Crystal  Symmetry  Method  Volume [Å³ per atom]
hexagonal LaAgAl  P-62m, No. 189  DFT (r2SCAN)  24
Sc3S2  R-3c  DFT (r2SCAN)  20
tetragonal KAgC2  P4/mmm, No. 123  optB88-vdW  24
tetragonal Cu2BeSiSe4  I-42m, No. 121  DFT (r2SCAN)  20